Computed values

Formula & Symmetry & Method & CBM effective mass [mₑ] & observed \\
\hline
CdO & No. 87 & r2SCAN & 0.19 & CdO (Fm-3m): electron mass 0.14 m_e \\
Ga$_{5}$P$_{4}$As & No. 160 & r2SCAN & 0.31 & - \\